DFT results

Within r2SCAN, orthorhombic Er₂NiSn₆ [Cmmm, #65] is found to have a unit cell volume of 427.7 Å³ and a number of atoms in the cell of 18.